First-principles data

Crystal  Symmetry  Case  Functional  Frequency at 50% cumulative lattice thermal conductivity [1/cm]  Frequency at 90% cumulative lattice thermal conductivity [1/cm]
CrAsSe3  Pnma, orthorhombic  300 K  r2SCAN+rVV10  55  116
SrSiTeO6  P312, trigonal  600 K  r2SCAN meta-GGA  85  228
omega-Zr  -  600 K  r2SCAN meta-GGA  114  156
Sr3HoRhO6  R-3c, rhombohedral  600 K  r2SCAN meta-GGA  66  177
AuAlCr4S8  F-43m, cubic  600 K  r2SCAN meta-GGA  51  217
BaAu2P4  Fddd, orthorhombic  300 K  r2SCAN meta-GGA  104  230
SmMnSbO  P4/nmm, tetragonal  600 K  r2SCAN meta-GGA  53  329